La5S8I15 [Cm] | a learned potential, harmonic, at constant volume, on a structure that the potential relaxed and DFT didn't | harmonic vibrational heat capacity at T = 298 K using a machine-learning force field (MLFF): 661 J/(mol K)
dolomite-type barium titanium borate (BaTi(BO3)2) | a learned potential, harmonic, at constant volume, on a structure that the potential relaxed and DFT didn't | harmonic vibrational heat capacity at T = 298 K using a machine-learning force field (MLFF): 160 J/(mol K)
Rb3AgPdO4 [Cmcm] | a learned potential, harmonic, at constant volume, on a structure that the potential relaxed and DFT didn't | harmonic vibrational heat capacity at T = 298 K using a machine-learning force field (MLFF): 190.8 J/(mol K)
Rh30Sc6Ge19 [P-6], element: Sc | a learned potential, harmonic, at constant volume, on a structure that the potential relaxed and DFT didn't | harmonic vibrational heat capacity at T = 298 K using a machine-learning force field (MLFF): 1282 J/(mol K)